First-principles data

Formula  Symmetry  Case  Theory  Remark  Result
cubic Fr$_{2}$KInBr$_{6}$  #225  -  HSE06  -  theoretical direct band gap 3.74 eV; theoretical band gap including spin-orbit coupling 3.63 eV; theoretical minimum direct band gap with spin-orbit coupling 3.63 eV
hexagonal Hf$_{6}$CoAl$_{2}$  #189  -  r2SCAN  -  compression modulus 124 GPa
hexagonal Nb$_{2}$VCo$_{3}$  #194  -  r2SCAN  -  magnetic moment 0.20 μ_B/atom
tetragonal Sc$_{4}$AgZn$_{3}$(1 0 3) surface  #123  -  r2SCAN  -  E$_{surf}$ 1.50 J/m^2
tetragonal TaAs  #109  uniaxially strained by +1% along [100]  HISS  -  energy relative to the unstrained structure 1.257 meV atom⁻¹; uniaxial tensile stress (negative in compression) 2.332 GPa
CdCl$_{2}$/WTeSe van der Waals heterostructure  -  -  r2SCAN+rVV10 with HSE06 band edges  -  conduction band lineup (CdCl$_{2}$ measured from WTeSe) 0.374 eV
LaY3O6  C2  O vacancy, site 4c at 0.11 0.4 0.7  r2SCAN with HSE06 band edges  further charges may be stable  emission linewidth at 300 K for hole capture by the +1 charge state 0.59 eV
monoclinic ScTi$_{5}$  #15  -  r2SCAN  -  first-neighbor distance r(Ti–Ti) 2.63 Å; closest Sc–Ti contact distance 2.73 Å